DFT results

Cd3SrO4 (Pm-3m)
functional: DFT-LDA
lowest optical phonon at the zone centre (negative if imaginary): 99.82 cm⁻¹

Zn3Be2Se4Te (R3m)
functional: SevenNet-0 (machine-learned potential)
lowest optical phonon at the zone centre (negative if imaginary): 37.63 cm⁻¹

TlF (P4/nmm), P = 0.5 GPa
functional: vdW-DF3-opt2
lowest optical phonon at the zone centre (negative if imaginary): 37.37 cm⁻¹

Cu3PTe4 (P-43m)
functional: DFT-LDA
lowest optical phonon at the zone centre (negative if imaginary): 50.42 cm⁻¹

Ba2N2H (C2/c), -1% (001) biaxial strain
functional: r2SCAN meta-GGA
lowest optical phonon at the zone centre (negative if imaginary): 68.32 cm⁻¹

CdCN2 (I-42d), on the lattice of ZnCN2
functional: r2SCAN meta-GGA
lowest optical phonon at the zone centre (negative if imaginary): -87.28 cm⁻¹
long-wavelength refractive index (mean over directions): 2.001
birefringence (extraordinary less ordinary index): 0.346

VMoCr2N4 (P3m1), +2.4% (0001) biaxial strain
functional: MACE-MPA-0 (machine-learned potential)
lowest optical phonon at the zone centre (negative if imaginary): 114.2 cm⁻¹

CuGdO2 (P6_3/mmc), -1% (0001) biaxial strain
functional: HSE06 hybrid DFT
lowest optical phonon at the zone centre (negative if imaginary): 31.39 cm⁻¹